Simulation summary

* LaMgAgGa (F-43m): r2SCAN meta-GGA CIE L* 82, CIELAB red-green coordinate a* 2, yellowness (b*) 5, chroma in the CIE L*a*b* colour space 5
* Zr3TlS (Cmcm): r2SCAN meta-GGA CIE L* 76, CIELAB red-green coordinate a* 1, yellowness (b*) 2, chroma in the CIE L*a*b* colour space 3